First-principles data

Task: estimate the r2SCAN+SOC result for DyH3 in P-3c1 (remark: The undoped crystal's own electrons and holes change the coefficient by 10 μV/K or more up to 10¹⁹ per cm³ at 300 K, up to 10¹⁹ at 600 K and up to 10²⁰ at 900 K, and the second set's often at heavier doping and lower temperature too. Those values hang on the gap, and on giving electrons and holes the same relaxation time. r2SCAN can close a real gap. In the DFT code and without spin-orbit coupling, HSE06 gives these bands a gap of 0.22 eV).
Answer: thermoelectric power of the undoped crystal parallel to the a axis at room temperature 2 uV/K, thermoelectric power of the undoped crystal parallel to the a axis at 600 K 3 uV/K, thermoelectric power of the undoped crystal parallel to the a axis at 900 K 4 uV/K, intrinsic Scc(300 K) 28 uV/K, intrinsic Scc(600 K) 31 uV/K and intrinsic Scc(900 K) 30 uV/K

Q: What does r2SCAN+SOC give for monoclinic Ba2CaIn2As4 in C2/m (remark: The undoped crystal's own electrons and holes change the coefficient by 10 μV/K or more up to 10¹⁹ per cm³ at 600 K and up to 10¹⁹ at 900 K, and the second set's often at heavier doping and lower temperature too. Those values, of which some even have their sign reversed, hang on the gap, and on giving electrons and holes the same relaxation time. r2SCAN usually makes a gap too narrow. HSE06 gives these bands a gap of 0.76 eV)?
A: The intrinsic S(300 K) along the σ_max axis is -825 uV/K, the intrinsic S(600 K) along the σ_max axis is -487 uV/K, the intrinsic S(900 K) along the σ_max axis is -378 uV/K, the intrinsic S at room temperature along the principal axis with the second-largest σ is 222 uV/K, the intrinsic S at T = 600 K along the principal axis with the second-largest σ is 254 uV/K and the intrinsic S at T = 900 K along the principal axis with the second-largest σ is 272 uV/K.

Task: estimate the r2SCAN+SOC result for trigonal ZrCu2P2 in P-3m1 (remark: The undoped crystal's own electrons and holes change the coefficient by 10 μV/K or more up to 10²¹ per cm³ at 300 K, up to 10²¹ at 600 K and up to 10²¹ at 900 K, and the second set's often at heavier doping and lower temperature too. Those values, of which some even have their sign reversed, hang on the overlap, and on giving electrons and holes the same relaxation time. r2SCAN can close a real gap. HSE06 gives these bands no gap).
Answer: thermoelectric power of the undoped crystal parallel to the a axis at room temperature 4 uV/K, thermoelectric power of the undoped crystal parallel to the a axis at 600 K 8 uV/K, thermoelectric power of the undoped crystal parallel to the a axis at 900 K 12 uV/K, intrinsic Scc(300 K) -10 uV/K, intrinsic Scc(600 K) -17 uV/K and intrinsic Scc(900 K) -22 uV/K

Task: estimate the HSE06+SOC result for tetragonal BaMgGe in P4/nmm.
Answer: thermoelectric power of the undoped crystal parallel to the a axis at room temperature 17 uV/K, thermoelectric power of the undoped crystal parallel to the a axis at 600 K 32 uV/K, thermoelectric power of the undoped crystal parallel to the a axis at 900 K 41 uV/K, intrinsic Scc(300 K) -8 uV/K, intrinsic Scc(600 K) -18 uV/K and intrinsic Scc(900 K) -32 uV/K

Q: What does r2SCAN+SOC give for orthorhombic BaAg2SnSe4 in I222 (remark: The undoped crystal's own electrons and holes change the coefficient by 10 μV/K or more up to 10¹⁸ per cm³ at 600 K and up to 10¹⁹ at 900 K, and the second set's often at heavier doping and lower temperature too. Those values hang on the gap, and on giving electrons and holes the same relaxation time. r2SCAN usually makes a gap too narrow. HSE06 gives these bands a gap of 0.88 eV)?
A: The intrinsic Scc(300 K) is -152 uV/K, the intrinsic Scc(600 K) is -85 uV/K and the intrinsic Scc(900 K) is -40 uV/K.

Q: What does HSE06+SOC give for AgBiS2 in R-3m?
A: The thermoelectric power of the undoped crystal parallel to the a axis at 600 K is -5 uV/K, the thermoelectric power of the undoped crystal parallel to the a axis at 900 K is 50 uV/K, the intrinsic Scc(600 K) is 806 uV/K and the intrinsic Scc(900 K) is 616 uV/K.

Task: estimate the r2SCAN+SOC result for hexagonal CsMo3Se3 in P63/m (remark: The undoped crystal's own electrons and holes change the coefficient by 10 μV/K or more up to 10²⁰ per cm³ at 300 K, up to 10²⁰ at 600 K and up to 10²⁰ at 900 K, and the second set's often at heavier doping and lower temperature too. Those values, of which some even have their sign reversed, hang on the gap, and on giving electrons and holes the same relaxation time. r2SCAN usually makes a gap too narrow. HSE06 gives these bands a gap of 0.02 eV).
Answer: thermoelectric power of the undoped crystal at room temperature -1 uV/K, thermoelectric power of the undoped crystal at 600 K -2 uV/K and thermoelectric power of the undoped crystal at 900 K -7 uV/K

Q: What does HSE06+SOC give for BiAuOS in C2/m?
A: The intrinsic S(300 K) along the σ_max axis is 229 uV/K, the intrinsic S(600 K) along the σ_max axis is 200 uV/K, the intrinsic S(900 K) along the σ_max axis is 182 uV/K, the intrinsic S at room temperature along the principal axis with the second-largest σ is -203 uV/K, the intrinsic S at T = 600 K along the principal axis with the second-largest σ is -169 uV/K and the intrinsic S at T = 900 K along the principal axis with the second-largest σ is -156 uV/K.

Q: What does r2SCAN+SOC give for orthorhombic CdZnSe2 in Pmn21?
A: The thermoelectric power of the undoped crystal at 900 K is -569 uV/K.

Task: estimate the r2SCAN+SOC result for monoclinic Bi4Se5S in C2/m (remark: The undoped crystal's own electrons and holes change the coefficient by 10 μV/K or more up to 10²⁰ per cm³ at 300 K, up to 10²¹ at 600 K and up to 10²¹ at 900 K, and the second set's often at heavier doping and lower temperature too. Those values, of which some even have their sign reversed, hang on the overlap, and on giving electrons and holes the same relaxation time. r2SCAN can close a real gap. HSE06 gives these bands a gap of 0.07 eV).
Answer: 300 K undoped thermopower along the axis of third-highest σ 73 uV/K, 600 K undoped thermopower along the axis of third-highest σ 114 uV/K and 900 K undoped thermopower along the axis of third-highest σ 126 uV/K

Task: estimate the r2SCAN+SOC result for 1T-SnSe2 (remark: The undoped crystal's own electrons and holes change the coefficient by 10 μV/K or more up to 10¹⁸ per cm³ at 600 K and up to 10¹⁹ at 900 K, and the second set's often at heavier doping and lower temperature too. Those values, of which some even have their sign reversed, hang on the gap, and on giving electrons and holes the same relaxation time. r2SCAN usually makes a gap too narrow. HSE06 gives these bands a gap of 1.21 eV).
Answer: thermoelectric power of the undoped crystal at 600 K -400 uV/K and thermoelectric power of the undoped crystal at 900 K -297 uV/K

Task: estimate the r2SCAN+SOC result for rhombohedral Cd4TeS3 in R3m (remark: The undoped crystal's own electrons and holes change the coefficient by 10 μV/K or more up to 10¹⁹ per cm³ at 300 K, up to 10¹⁹ at 600 K and up to 10²⁰ at 900 K, and the second set's often at heavier doping and lower temperature too. Those values, of which some even have their sign reversed, hang on the gap, and on giving electrons and holes the same relaxation time. r2SCAN usually makes a gap too narrow. HSE06 gives these bands a gap of 0.37 eV).
Answer: thermoelectric power of the undoped crystal at room temperature -24 uV/K, thermoelectric power of the undoped crystal at 600 K -43 uV/K and thermoelectric power of the undoped crystal at 900 K -56 uV/K

Task: estimate the r2SCAN+SOC result for orthorhombic CaRh2O4 in Pnma (remark: The undoped crystal's own electrons and holes change the coefficient by 10 μV/K or more up to 10¹⁹ per cm³ at 900 K, and the second set's often at heavier doping and lower temperature too. Those values, of which some even have their sign reversed, hang on the gap, and on giving electrons and holes the same relaxation time. r2SCAN usually makes a gap too narrow. HSE06 gives these bands a gap of 2.76 eV; The holes are so heavy that they may hop rather than move in bands, which the calculation assumes).
Answer: thermoelectric power of the undoped crystal at 900 K -612 uV/K

Task: estimate the r2SCAN+SOC result for tetragonal AgBiCr2O8 in I-4 (remark: The undoped crystal's own electrons and holes change the coefficient by 10 μV/K or more up to 10¹⁹ per cm³ at 900 K, and the second set's often at heavier doping and lower temperature too. Those values hang on the gap, and on giving electrons and holes the same relaxation time. r2SCAN usually makes a gap too narrow. HSE06 gives these bands a gap of 2.28 eV; The holes are so heavy that they may hop rather than move in bands, which the calculation assumes).
Answer: thermoelectric power of the undoped crystal at 900 K -552 uV/K

Task: estimate the r2SCAN+SOC result for hexagonal ZrPt3 (remark: The undoped crystal's own electrons and holes change the coefficient by 10 μV/K or more up to 10²⁰ per cm³ at 300 K, up to 10²¹ at 600 K and up to 10²¹ at 900 K, and the second set's often at heavier doping and lower temperature too. Those values, of which some even have their sign reversed, hang on the overlap, and on giving electrons and holes the same relaxation time. HSE06 gives these bands no gap).
Answer: thermoelectric power of the undoped crystal at room temperature -4 uV/K, thermoelectric power of the undoped crystal at 600 K -6 uV/K and thermoelectric power of the undoped crystal at 900 K 1 uV/K

Q: What does r2SCAN+SOC give for SrAg2SnS4 in I222 (remark: The undoped crystal's own electrons and holes change the coefficient by 10 μV/K or more up to 10¹⁸ per cm³ at 600 K and up to 10¹⁹ at 900 K, and the second set's often at heavier doping and lower temperature too. Those values hang on the gap, and on giving electrons and holes the same relaxation time. r2SCAN usually makes a gap too narrow. HSE06 gives these bands a gap of 1.11 eV)?
A: The thermoelectric power of the undoped crystal at room temperature is -176 uV/K, the thermoelectric power of the undoped crystal at 600 K is -89 uV/K and the thermoelectric power of the undoped crystal at 900 K is -50 uV/K.